Computed values

1. SrLaGaO4 (I4mm), La on Sr's site: HSE06 (remark: further charges may be stable) trap level E$_t$ − E$_v$ (+1/0) 4.77 eV, trap depth E$_c$ − E$_t$ (+1/0) 0.01 eV
2. chalcopyrite BeGeAs$_2$: HSE06 formation energy per atom -0.25 eV/atom
3. Li$_2$Ba$_2$ThS$_5$ (lithium barium thorium sulfide) (C2/m, monoclinic), (0 1 0) facet, 8.4 Å film: HSEsol calculated VBM–CBM gap 3.07 eV
4. CaTa$_2$O$_3$(PO$_4$)$_2$ (C2/c, monoclinic): r²SCAN electronic dielectric constant 3.52, ionic permittivity 11.8, n 1.88, Δn 0.061, electronic zero-frequency reflectivity R(0) 0.093, electronic polarisability 23.0 Å³ per formula unit
5. rutile GeO2 (P42/mnm), O vacancy: DD-RSH-CAM (remark: further charges may be stable) trap level E$_t$ − E$_v$ (+2/0) 3.71 eV, trap depth E$_c$ − E$_t$ (+2/0) 1.43 eV
6. CaNiSiN (P4/nmm): r²SCAN elastic tensor component C$_{11}$ 185 GPa, elastic tensor component C$_{12}$ 92.7 GPa, elastic tensor component C$_{13}$ 83.5 GPa, elastic tensor component C$_{33}$ 263 GPa, elastic tensor component C$_{44}$ 57.5 GPa, elastic tensor component C$_{66}$ 92.2 GPa
7. Mg$_2$Ru$_5$GaP$_2$ (magnesium ruthenium gallium phosphide) (P4/mbm, tetragonal): r²SCAN Ru 4d PDOS at E$_F$ (states/eV/Ru atom) 0.92, Ga 4s PDOS at E$_F$ (states/eV/Ga atom) 0.016, Ga 4p PDOS at E$_F$ (states/eV/Ga atom) 0.14, P 3p PDOS at E$_F$ (states/eV/P atom) 0.091
8. Ti$_3$CTe (Cmcm, orthorhombic): r²SCAN elastic tensor component C$_{11}$ 230 GPa, elastic tensor component C$_{12}$ 85.6 GPa, elastic tensor component C$_{13}$ 94.3 GPa, elastic tensor component C$_{22}$ 158 GPa, elastic tensor component C$_{23}$ 109 GPa, elastic tensor component C$_{33}$ 295 GPa
9. C$_4$H$_3$O$_2$N$_2$I (P2$_1$, monoclinic): r2SCAN with spin–orbit coupling valence-band spin-splitting energy 81 meV, spin-splitting coefficient α$_{VB}$ 0.36 eV Å, CB spin splitting 20 meV
10. TiRhSi (Pnma), (112) surface: r²SCAN γ$_{surf}$ 2.12 J/m²
11. MgGa$_2$Te$_4$ (magnesium gallium telluride) (I$\bar{4}$2m, tetragonal), at 300 K: r2SCAN+rVV10 median mean free path of heat carriers 59 nm, median speed of heat-carrying phonons 1.7 km s⁻¹, thermal-conductivity-weighted median phonon lifetime 33 ps
12. Mg$_2$NbMoO$_6$ (magnesium niobium molybdenum oxide) (R3, rhombohedral): r2SCAN+U cell volume per atom 11.1 Å3/atom
13. Rb$_2$PdNiH$_6$ (rubidium palladium nickel hydride) (P$\bar{3}$m1, trigonal), on the lattice of K2PdNiH6: r²SCAN incompressibility 41 GPa
14. intermetallic Ru$_2$PtPd (P4/mmm, tetragonal): LDA frequency of the lowest Γ-point optical mode (negative values denote imaginary frequencies) 127.1 cm-1
15. BaSe$_3$ (100) on top of Sr$_2$SnS$_4$ (100): r2SCAN+rVV10 work of interfacial separation 0.52 J/m², shortest film–substrate distance 3.00 Å, interfacial dipole shift 1.07 eV
16. intermetallic Ba$_2$SrCa$_7$Zn$_2$ (I4mm, tetragonal), on the lattice of Ba2SrCa7Mg2: r²SCAN mean nearest-neighbor separation 3.705 Å, average distance from the Zn site to its 8 nearest neighbors 3.409 Å
17. La$_3$IrAl$_3$Si$_2$ (lanthanum iridium aluminum silicide) (P$\bar{6}$2m, hexagonal): r²SCAN EFG tensor eigenvalue V$_{zz}$ for La -4.20 ×10²¹ V/m², absolute value of eQV_zz/h at the lanthanum nucleus 20.9 MHz, max. NQR freq. (La) 4.44 MHz, EFG tensor eigenvalue V$_{zz}$ for Al -2.94 ×10²¹ V/m², aluminum electric field gradient (EFG) asymmetry parameter 0.27
18. NaNiF3 (Pnma): r2SCAN+U m$_e$* along a 4.9 mₑ, electron effective mass along b 6.1 mₑ, electron effective mass along c 6.4 mₑ
19. ZnS (P3m1), at 300 K: r²SCAN median mean free path of heat carriers 280 nm, median speed of heat-carrying phonons 2.5 km s⁻¹, thermal-conductivity-weighted median phonon lifetime 98 ps
20. Rb3Sc2TiSe6 (C2/m): r2SCAN+rVV10 valence-band effective DOS at 300 K 1.3e+20 cm⁻³, splitting between the top valence band and the next same-spin band 1.01 eV, magnitude of the VBM offset between spin channels 0.93 eV
21. AgCNH$_2$S$_2$ (I$\bar{4}$2d, tetragonal): r²SCAN (remark: signs depend on the cell's orientation) piezoelectric strain coefficient d$_{14}$ -5.8 pC/N, piezoelectric strain coefficient d$_{36}$ -0.8 pC/N
22. Li$_2$GaBS$_4$ (I$\bar{4}$, tetragonal): r2SCAN+rVV10 cell volume per atom 17.2 Å3/atom
23. Li$_3$YSc$_2$Se$_6$ (lithium yttrium scandium selenide) (C2/m, monoclinic): r²SCAN mean Bader atomic volume of lithium 4.0 Å3, mean Bader atomic volume of yttrium 14.7 Å3, mean Bader atomic volume of scandium 10.8 Å3, mean Bader atomic volume of selenium 35.0 Å3
24. BN$_2$S$_2$OF$_7$ (P2$_1$/m, monoclinic): HSE06 calculated smallest direct gap 7.54 eV, calculated electronic band gap E$_g$ with SOC included 7.52 eV